Simulation summary

Compound & Space group & Case & Method & Remark & Result \\
\hline
copper magnesium tin selenide & I-4, #82 & - & HSE06 + spin-orbit coupling & - & σaa/τ at zero doping and T = 600 K 0.00054 ×10¹⁸ per Ω m s; undoped electrical conductivity over relaxation time along the c axis at 600 K 0.00048 ×10¹⁸ per Ω m s; undoped electrical conductivity over relaxation time along the c axis at 900 K 0.018 ×10¹⁸ per Ω m s \\
CsCeF5(10-1) & P21/c, #14 & terminated by 3 F over 2 F, F, CsCeF3, Cs2Ce2F2, CsCeF3, F, 2 F and 2 F, from the bulk band edges & r2SCAN & - & surface EA 5.9 eV \\
Ca2Cu3Ge2 & C2/m, #12 & - & r2SCAN & - & worst-axis resistivity scaling figure of merit ρ0 × λ 39.5 ×10⁻¹⁶ Ω m² \\
AgCd2AlS4 & I-42m & - & HSE06 & - & bulk modulus B0 62 GPa \\
CaLaCrTaO6 & Pc & - & r²SCAN+U & - & shear modulus μ 61.1 GPa; Young's modulus 158 GPa; negative ratio of transverse to axial strain 0.30; ρ 6.56 g/cm^3; bulk modulus (K) 118 GPa; universal elastic anisotropy (AU) 0.87 \\
CrO(PO4) & Pnma, #62 & - & r²SCAN+U & - & total magnetic moment per atom 0.0 Bohr magnetons per atom \\
MnAl2Te4 & I-4, #82 & - & r²SCAN+rVV10 & - & barycentre of the filled part of the Te 5p band referenced to the valence band edge Ev -2.17 eV \\
a-HfO (atomic ratio Hf:O = 33.3:66.7) & - & point defect Mg(Hf), mean across sites & HSE06 & this method missed its lab check; a learned potential made the glass; only 2 of 6 sites gave a value & vertical (Franck–Condon) -2 → -1 transition level above the VBM 0.19 eV; vertical trap depth below the conduction band edge for q = -2 → -1 5.51 eV \\
Ca8Ag2Al & C2/m & - & r2SCAN & - & ωp 2.42 eV; square root of the mean-square Fermi velocity 3.51 ×10⁵ m/s; ρ0λ product 31.4 ×10⁻¹⁶ Ω m²; min. plasma freq. 2.19 eV; maximum plasma energy ħω_p 2.55 eV; ρλ product along the best axis 29.5 ×10⁻¹⁶ Ω m² \\
Sr2PdAu3Zn4 & P-4m2, #115 & - & r2SCAN & - & Re(ε) at 633 nm -13; imaginary part of the dielectric constant at a wavelength of 633 nm 13 \\
Sc3Ir4In & R-3m, #166 & - & r2SCAN & - & electronic DOS at the Fermi energy 0.034 per eV per atom \\
chalcopyrite silver indium selenide & - & point defect H(i), growth conditions most conducive to defect formation & r²SCAN+rVV10 with HSE06 band edges & - & E_f(q = +1, EF = E_VBM) 0.79 eV; E_f(q = 0, EF = E_VBM) 1.71 eV; E_f(q = -1, EF = E_VBM) 2.98 eV \\
strontium aluminate & P21/m, #11 & - & r2SCAN & doubtful & hole effective mass mh* harmonically averaged over directions 1.054 m₀ \\
Ni2In3 & P-3m1 & (11-20) surface, ending in Ni2In3 over Ni2In3 & r2SCAN & - & E_surf 1.1 J/m^2 \\
Sc4PdAgZn2 & R-3m, #166 & - & r2SCAN & - & shortest Sc–Pd bond length 2.82 Å; shortest Sc–Zn bond length 2.86 Å; shortest Sc–Ag bond length 2.92 Å \\
V2CoNi5 & I4/mmm, #139 & - & r2SCAN & doubtful & average DOS within approximately ±0.4 eV of the Fermi level 0.830 states/eV per atom; spin polarization near the Fermi level 69.24 %; largest local magnetic moment (spin contribution) 1.181 Bohr magnetons; mixing enthalpy with respect to Pm-3m VCo3 and Pm-3m VNi3 -17.33 meV atom⁻¹ \\
Mn5Rh6Ga & Immm & - & r2SCAN & - & electronic DOS at the Fermi energy 0.47 per eV per atom \\
MnNiP & P-62m & - & r2SCAN & - & maximum phonon frequency 411 cm^-1; mean phonon frequency 229 cm^-1; Debye temperature θD from the average phonon frequency 438 K; max. phononic bandgap width 16 cm^-1; zero-point energy correction 42.5 meV atom⁻¹; constant-volume specific heat capacity at 298 K 0.463 kJ/(kg K) \\
orthorhombic SiAs2 & Pbam & temperature: 300, bands: hse06, carriers: holes, doping: 19 & AMSET without the carriers' screening of phonons (r²SCAN's bands fitted to HSE06's, with spin-orbit coupling) & - & Fröhlich scattering fraction for holes in the impurity-free crystal at room temperature 40 %; intrinsic hole–polar-phonon scattering rate at room temperature 6.0 per ps; Seebeck coefficient calculated with AMSET at room temperature and a hole concentration of 10¹⁹ cm⁻³ 276 μV K⁻¹ \\
KFeHfS3 & P21/m & - & r²SCAN shifted to the HSE06 gap & - & zero-frequency electronic refractive index 2.63; ε∞ 6.91; index of refraction n for 589 nm light 3.03; optical birefringence (λ → ∞) 0.520; optical birefringence at 589 nm 1.047; direct-transition absorption onset at α = 1 × 10⁴ cm⁻¹ 1.69 eV \\
ordered Zr0.25Ti0.75Co & P4/mmm, #123 & - & r2SCAN & metallic, and in good metals electrons carry most of the heat & K/μ 1.93; vl 6.06 km s⁻¹; transverse wave speed cT 3.36 km s⁻¹; mean acoustic wave velocity 3.74 km s⁻¹; ΘD 460 K; minimum lattice thermal conductivity κ_min 1.2 W/(m K) \\
Al2Te2Se(130) & Imm2, #44 & terminated by Al over Te, from the bulk band edges & r²SCAN+rVV10 & - & surface EA 4.3 eV \\
SrCaNF & R3m & F vacancy & HSE06 & - & ε(+/0) − Ev 1.17 eV; Ec − ε(+/0) 1.68 eV; ε(0/−) − Ev 2.20 eV; Ec − ε(0/−) 0.65 eV \\
strontium metaniobate & C2/m, #12 & hole-type charge carriers & r²SCAN + spin-orbit coupling & - & absolute Seebeck coefficient S(T = 300 K) at doping level N = 1e+18 cm⁻³ 701 μV K⁻¹; absolute Seebeck coefficient S(T = 300 K) at doping level N = 1e+19 cm⁻³ 504 μV K⁻¹; absolute Seebeck coefficient S(T = 300 K) at doping level N = 1e+20 cm⁻³ 314 μV K⁻¹; absolute Seebeck coefficient S(T = 300 K) at doping level N = 1e+21 cm⁻³ 158 μV K⁻¹ \\